Computed values

Formula  Space group  Method  Magnetic anisotropy constant [MJ/m³]  Magnetic anisotropy energy [meV per magnetic atom]
Nb2CoPt5  Amm2  r²SCAN with spin–orbit coupling  2.42  1.8